Computed values

formula  symmetry  functional  result
BaCaGa  P4/nmm  hybrid DFT (HSE06)  cell volume V (6 atoms) 220.9 Å³; volume per atom 36.82 Å³
MgPtGa  P-62m  DFT-PBEsol  cell volume V 150.1 Å³; number of atoms in the cell 9; volume per atom 16.68 Å³
CrCuO2  C2/m  SevenNet-0 (machine-learned potential)  cell volume V 92.01 Å³; number of formula units Z 2; volume per atom 11.50 Å³
AgAl15Mo3Ni2  Cm  DFT-PBEsol  cell volume V 637.3 Å³; number of atoms in the cell 42